Zr$_6$CoS$_2$ (space group Pnnm, #58); r2SCAN; nearest-neighbour bond length d(Zr–Co) 2.58 Å; nearest-neighbour bond length d(Zr–S) 2.64 Å
Na3Au2 (space group R-3c); r2SCAN; volume per atom 23 A^3/atom
Eu2SiS4 (space group P21/m); HSE06; high-frequency dielectric constant ε$_∞$ 4.96; refraction index 2.23; birefringence δ 0.046; reflectivity below the band gap 0.145; electronic contribution to the polarizability 22.5 Å³ per formula unit
MgCd$_2$Zn$_2$O$_5$ (space group R3m, #160); r2SCAN; frequency of the lowest Γ-point optical mode (negative values denote imaginary frequencies) 32.36 1/cm
ordered Zr$_{0.5}$Ti$_{0.5}$W$_2$ (space group F$\bar{4}$3m, #216); r2SCAN (remark: metallic, and in good metals electrons carry most of the heat); electron thermal conductivity k$_e$ at room temperature (WF law) 63 W/(m·K); B/G 2.39; longitudinal sound velocity 5.07 km s⁻¹; transverse acoustic velocity 2.63 km s⁻¹; Debye sound velocity v$_D$ 2.94 km s⁻¹; Debye temperature 335 K; minimum lattice thermal conductivity 0.84 W/(m·K)
RbAgSO$_4$ (space group P31c, #159); r2SCAN shifted to the HSE06 gap; direct-transition absorption onset at α = 1 × 10⁴ cm⁻¹ 5.41 eV; calculated absorption onset relative to the band gap 0.86 eV; direct-transition absorption onset at α = 10 × 10⁴ cm⁻¹ 6.49 eV; 589 nm absorption coefficient due to k-conserving transitions 0.00 per μm; maximum theoretical PV efficiency for a 0.5-micrometer-thick absorber (direct absorption only) 0.0 %
Cu$_2$Ga$_2$Te$_3$S (space group C2, #5); r2SCAN+rVV10 and r2SCAN (remark: signs depend on the cell's orientation); d$_{34}$ -0.5 pC/N; d$_{36}$ -1.1 pC/N
Mg$_8$Sn (space group I4/mmm, #139); r2SCAN; unscreened plasma frequency 6.59 eV; root mean square (RMS) electron velocity on the Fermi surface 9.93 ×10⁵ m/s; ρ$_{0λ}$ product 11.9 ×10⁻¹⁶ Ω m²; minimum plasma energy ħω_p 6.40 eV; largest principal value of ω$_p$ 6.96 eV; product of bulk resistivity and mean free path (ρ$_{0λ}$) along the optimal axis 10.9 ×10⁻¹⁶ Ω m²
Fe2Pd8Ge (space group C2/m); r2SCAN; Fe atomic magnetic moment μ(Fe) 3.49 μB
ZrSi$_2$O$_6$ (space group C2/c, #15); HSE06 (remark: the crystal is unstable); negative of the reaction energy with ice 0.63 eV per molecule
wurtzite AlN (space group P63mc), Ga on Al's site next to Hf on Al's site; PBE0; (+/0) level relative to the valence band maximum 5.33 eV; (0/-) level relative to the valence band maximum 5.41 eV
Cs2(UO2)2(SO4)3 (space group P-421m); r2SCAN; average Bader volume per Cs atom 38.6 Å^3; average Bader volume per U atom 14.6 Å^3; average Bader volume per S atom 3.5 Å^3; average Bader volume per O atom 16.5 Å^3
K$_3$SeBrF$_6$ (space group P4/mbm, #127); r2SCAN; CBM effective mass 2.80 m₀
BaMg2Au (space group Cmcm); r2SCAN; density of states at the Fermi level with spin-orbit coupling 0.57 per eV per atom
Mg$_2$ZnSSe$_2$(100) surface (space group Cmc2$_1$, #36), 18.5 Å thick film; HISS+SOC; calculated lowest direct band-gap energy E$_{dir}$ 3.968 eV
Sm2Ti2O5S2 (space group I4/mmm), Mg on Sm's site; DD-RSH-CAM (remark: further charges may be stable; 4f levels left out); (0/-) level relative to the valence band maximum 0.30 eV; (0/-) level's depth below the conduction band minimum 2.40 eV
Ga$_2$Se$_2$Te (space group I4$_1$md, #109), +4.5% equibiaxial strain in (100); r2SCAN (remark: without LO-TO splitting); maximum zone-center phonon frequency (no LO-TO splitting) 277 1/cm
SrPbTe2 (space group P4/mmm); r2SCAN+rVV10 shifted to the HSE06 gap; ordinary refractive index at 589 nm 5.78; refractive index along the c axis at 589 nm 5.52
Cu3Au-type Ni$_3$In, Ni-site Sc, substitution level 1/24; r2SCAN+rVV10; substitution energy E$_{sub}$ -0.6 eV
Sc$_{12}$Ni$_6$In (space group Im$\bar{3}$, #204); r2SCAN; average Bader volume per Sc atom 14.1 Å^3; average Bader volume per Ni atom 24.4 Å^3; average Bader volume per In atom 42.1 Å^3
RbNa$_2$NbO$_4$(011) surface (space group P2$_1$/m, #11); r2SCAN; valence band maximum below the vacuum level 4.6 eV
Sc2ZrS (space group R3m); r2SCAN; R(450 nm) 46 %; R(550 nm) 49 %; R(633 nm) 54 %; R(650 nm) 55 %
Al$_2$SiSe (space group I$\bar{4}$2d, #122), temperature: 300, grain: 20; r2SCAN+rVV10; max. principal κ$_L$ (300 K, BTE, r2SCAN) 19.09 W/(m·K); average LTC at room temperature excluding isotope scattering, from r2SCAN Boltzmann transport calculations 19.53 W/(m·K); four-phonon (4ph) share of scattering among the phonons responsible for heat transport at room temperature from the Peierls–Boltzmann equation in r2SCAN 7.5 %; phonon MFP at 50% of cumulative κ$_L$ at room temperature from the Boltzmann transport equation with r2SCAN 121.1 nm; a-axis lattice thermal conductivity at room temperature (r2SCAN, phonon BTE) 19.09 W/(m·K); r2SCAN lattice thermal conductivity κ$_L$ in the b direction at room temperature from the phonon Boltzmann equation 19.09 W/(m·K)
CdGaSbSe (space group R3m, #160), Ga-site Mg, growth conditions giving the lowest defect formation energy; r2SCAN+rVV10 with HSE06 band edges; energy of defect formation with the Fermi level at the gap centre 1.19 eV
silicon dioxide (SiO$_2$) (space group P$\bar{1}$, #2); r2SCAN; m* of holes at 8° from the a-axis 9.9 m₀; m$_h$* (8° from c*) 13 m₀; m$_h$* (12° from b) 46 m₀
Al0.375Ga0.625N/Al0.0625Ga0.9375N on AlN(0001); HSE06 + spin-orbit coupling; CBO (Al$_{0.0625}$Ga$_{0.9375}$N − Al$_{0.375}$Ga$_{0.625}$N) -0.373 eV; calculated bandgap of Al$_{0.375}$Ga$_{0.625}$N 4.133 eV; calculated bandgap of Al$_{0.0625}$Ga$_{0.9375}$N 3.453 eV
LaYIrO$_6$ (space group P$\bar{3}$1c, #163); r2SCAN; K$_0$ 127 GPa
LaTh$_2$Mn$_3$C$_6$ (space group Amm2, #38); r2SCAN; site magnetic moment (max.) 2.64 μB; net magnetization 0.55 T; modulus of the electron spin polarization P(E$_F$) 48 %; energy of the lowest non-ferromagnetic order relative to the ferromagnetic state 8 meV per magnetic atom
Cs$_2$AgF$_4$ (space group I4/mmm, #139); HSE06; calculated E$_g$ 0.3 eV [experiment: Cs2AgF4 (phase not stated): optical gap 2.2 eV (optical absorption)]
alpha-zinc sulphate(110) surface, terminated by O over O and O, from the bulk band edges; HSE06; surface electron affinity (EA) 2.7 eV
BaN2Ti (space group #129); HSE06 + spin-orbit coupling; undoped conductivity σ along lattice vector a divided by scattering time τ at 900 K 0.00061 ×10¹⁸ per Ω m s
Ba$_3$Sb$_2$O (space group Pbam, #55); HSE06 + spin-orbit coupling; undoped conductivity σ along lattice vector a divided by scattering time τ at 600 K 0.00087 ×10¹⁸ per Ω m s; undoped conductivity σ along lattice vector a divided by scattering time τ at 900 K 0.029 ×10¹⁸ per Ω m s; intrinsic b-axis conductivity per unit relaxation time (σ$_b$/τ) at T = 600 K 0.0020 ×10¹⁸ per Ω m s; intrinsic b-axis conductivity per unit relaxation time (σ$_b$/τ) at T = 900 K 0.055 ×10¹⁸ per Ω m s; intrinsic c-axis conductivity normalised by the relaxation time τ at 600 K 0.0018 ×10¹⁸ per Ω m s; intrinsic c-axis conductivity normalised by the relaxation time τ at 900 K 0.056 ×10¹⁸ per Ω m s